{"compound": "monoclinic Na1 S4 Sr1 Ta1", "space_group": "P2₁/m", "method": "r²SCAN+rVV10", "E_hull [meV/atom]": 24, "cohesive energy [eV atom⁻¹]": 4.97, "density ρ [g/cm^3]": 3.94, "DFT+SOC formation energy [eV atom⁻¹]": -1.576}
{"compound": "orthorhombic Ba1 Se4 Y2", "space_group": "Pnma", "method": "r²SCAN+rVV10", "E_hull [meV/atom]": 0.0, "cohesive energy [eV atom⁻¹]": 5.43, "density ρ [g/cm^3]": 5.21, "measured": "density = 5.17 g/cm³ (CaFe2O4 type, X-ray)"}